Computed values

Compound	Symmetry	System	Theory	Remark	Result	measured
NaCd2MnBr8	P2/m	-	r2SCAN+U+rVV10 shifted to the HSE06 gap	-	refractive index at 589 nm for light polarized along b 1.93; n(589 nm) at 39° from c 1.95; refractive index at 589 nm in a direction 41° from the a axis 2.23	-
Sc6Sb5Te	P4/mmm	spin-orbit: if heavy	the bands' velocities (r2SCAN, with PBEsol's spin-orbit correction)	-	r²SCAN intraband plasma frequency with spin-orbit coupling correction, if any 2.82 eV	-
MgFe2O2(BO3)	Pbam	-	r2SCAN+U	-	slope of E_g versus pressure -4.0 meV/GPa; computed volumetric deformation potential of the energy gap 0.68 eV; computed rate of change of the minimum vertical gap with the natural logarithm of volume 0.68 eV; volume dependence of the magnetic moment, ∂ln m/∂ln V 0.08; bulk modulus B 171 GPa	-
sodium bismuth plutonium sulfide Na2BiPuS4	P2/m	-	DFT (r2SCAN)	-	E_hull 0.0 meV/atom; cohesive energy per atom 3.85 eV/atom; ρ_calc 5.44 g/cm³; E_form (SOC) -1.354 eV/atom	-
LuBiSe3	R3m	-	r2SCAN+rVV10	-	valence-band separation E_v1 − E_v2 0.43 eV	-
rubidium scandium sulfide RbScS2	P63/mmc	-	LAK	-	computed VBM–CBM gap 2.42 eV	-
CdAt2	R-3m	-	r2SCAN+rVV10	-	principal component of the electric field gradient at the cadmium site -0.20 ×10²¹ V/m²; η_Q(Cd) 0.00; principal component of the electric field gradient at the astatine site -7.28 ×10²¹ V/m²; η_Q(At) 0.00	-
yttrium nickel silicide Y3Ni4Si4	Immm	-	DFT (r2SCAN)	-	Y 4d electron count per atom (filled states) 2.3; band center ε_4d − E_F of occupied Y states -2.75 eV; Ni 3d electron count per atom (filled states) 8.8; band center ε_3d − E_F of occupied Ni states -2.00 eV; Si 3p electron count per atom (filled states) 3.1; band center ε_3p − E_F of occupied Si states -2.99 eV	-
Pd9PtBi2	P4/mmm	-	DFT (r2SCAN)	-	L* (CIELAB colour) 85; a* -1; b* 2; C* 2	-
amorphous yttrium-oxygen (40 at.% Y and 60 at.% O)	-	point defect Mo_Y, mean of the individual site values	DFT (r2SCAN)	the same calculation in HSE06 failed its lab check; a learned potential made the glass	(3+/2+) triple donor level above the valence band 1.48 eV; (2+/+) double donor level above the valence band 2.09 eV; (+/0) donor level above the valence band 2.53 eV; (0/-) acceptor level above the valence band 3.52 eV	-
terbium antimonide Tb4Sb3	I-43d	single manganese impurity atom	r2SCAN+rVV10	it replaces Sb; 4f moments left out	solution energy at the solubility limit 0.80 eV; solute relaxation volume 0.9 Å³ per solute atom; impurity magnetic moment 4.0 Bohr magnetons	-
sodium lithium aluminum hydride Na2LiAlH6	Fm-3m	-	DFT (r2SCAN)	-	ρ_calc 1.47 g/cm³; ΔE vs. competing phases -10 meV/atom; cohesive energy per atom 2.44 eV/atom	density = 1.405 g/cm³